{"compound": "IrGa", "space_group": "#62", "method": "MS0", "unit cell volume (8 atoms) [Å³]": 115.9, "volume per atom [Å³]": 14.48}
{"compound": "YFClI", "space_group": "R3m", "method": "rVV10", "unit cell volume (hexagonal axes) [Å³]": 297.4, "number of atoms in the cell": 12}